Compound, Space group, Theory, Result
Cs2CuNiCl6, I4/mmm, HSE06, highest Ni on-site moment magnitude within atom-centered spheres 1.66 Bohr magnetons; highest Cu on-site moment magnitude within atom-centered spheres 0.61 Bohr magnetons
FrCuGaF6, Imma, HSE06, highest Cu on-site moment magnitude within atom-centered spheres 0.83 Bohr magnetons
rhombohedral BiYbBr₆, "R3, No. 146", HSE06, highest Yb on-site moment magnitude within atom-centered spheres 0.98 Bohr magnetons
monoclinic CoNi₂Cl₆, "C2/m, No. 12", HSE06, highest Co on-site moment magnitude within atom-centered spheres 2.68 Bohr magnetons; highest Ni on-site moment magnitude within atom-centered spheres 1.68 Bohr magnetons; highest Cl on-site moment magnitude within atom-centered spheres 0.14 Bohr magnetons
monoclinic VMnBaF₇, "C2/c, No. 15", HSE06, highest Mn on-site moment magnitude within atom-centered spheres 4.18 Bohr magnetons; highest V on-site moment magnitude within atom-centered spheres 1.59 Bohr magnetons
monoclinic RuFeSr₂O₆, "C2/m, No. 12", HSE06, highest Fe on-site moment magnitude within atom-centered spheres 3.98 Bohr magnetons; highest Ru on-site moment magnitude within atom-centered spheres 1.62 Bohr magnetons; highest O on-site moment magnitude within atom-centered spheres 0.19 Bohr magnetons
monoclinic trivanadium heptaoxide, "P2₁, No. 4", HSE06, highest V on-site moment magnitude within atom-centered spheres 0.73 Bohr magnetons
Cu2FeSbO6, P1, HSE06, highest Fe on-site moment magnitude within atom-centered spheres 3.99 Bohr magnetons; highest Cu on-site moment magnitude within atom-centered spheres 0.76 Bohr magnetons; highest O on-site moment magnitude within atom-centered spheres 0.18 Bohr magnetons
hexagonal AuPdO₂, "P6₃/mmc, No. 194", HSE06, highest Pd on-site moment magnitude within atom-centered spheres 0.71 Bohr magnetons
monoclinic MgAgP₂O₇, "C2, No. 5", HSE06, highest Ag on-site moment magnitude within atom-centered spheres 0.56 Bohr magnetons
rhombohedral RbK₃O₆, "R3̄c, No. 167", HSE06, highest O on-site moment magnitude within atom-centered spheres 0.23 Bohr magnetons
monoclinic Ni₂TeO₃Cl₂, "P2₁/m, No. 11", HSE06, highest Ni on-site moment magnitude within atom-centered spheres 1.69 Bohr magnetons
Sr3La2CoFe4O15, R-3m, HSE06, highest Fe on-site moment magnitude within atom-centered spheres 3.71 Bohr magnetons; highest Co on-site moment magnitude within atom-centered spheres 1.78 Bohr magnetons
tetragonal RhRb₄SCl₁₂, "P4/mmm, No. 123", HSE06, highest Rh on-site moment magnitude within atom-centered spheres 0.69 Bohr magnetons
monoclinic VZnF₆, "C2/m, No. 12", HSE06, highest V on-site moment magnitude within atom-centered spheres 0.78 Bohr magnetons
monoclinic Os₂CoRbO₈, "C2/m, No. 12", HSE06, highest Co on-site moment magnitude within atom-centered spheres 2.52 Bohr magnetons; highest Os on-site moment magnitude within atom-centered spheres 0.48 Bohr magnetons; highest O on-site moment magnitude within atom-centered spheres 0.14 Bohr magnetons
O3-potassium chromite, -, HSE06, highest Cr on-site moment magnitude within atom-centered spheres 2.51 Bohr magnetons
monoclinic RuMgTlF₆, "Cm, No. 8", HSE06, highest Ru on-site moment magnitude within atom-centered spheres 0.66 Bohr magnetons
LaMgFeSnO6, Pc, HSE06, highest Fe on-site moment magnitude within atom-centered spheres 4.02 Bohr magnetons
orthorhombic TiLa₃O₆, "Cmc2₁, No. 36", HSE06, highest Ti on-site moment magnitude within atom-centered spheres 0.63 Bohr magnetons
rhombohedral VNbMg₂O₆, "R3, No. 146", HSE06, highest V on-site moment magnitude within atom-centered spheres 1.52 Bohr magnetons
Sr2HfVO6, C2/m, HSE06, highest V on-site moment magnitude within atom-centered spheres 0.78 Bohr magnetons
monoclinic Ba₂VO₉P₂, "C2/c, No. 15", HSE06, highest V on-site moment magnitude within atom-centered spheres 0.71 Bohr magnetons
triclinic IrAuF₆, "P1̄, No. 2", HSE06, highest Au on-site moment magnitude within atom-centered spheres 0.60 Bohr magnetons; highest Ir on-site moment magnitude within atom-centered spheres 0.56 Bohr magnetons; highest F on-site moment magnitude within atom-centered spheres 0.11 Bohr magnetons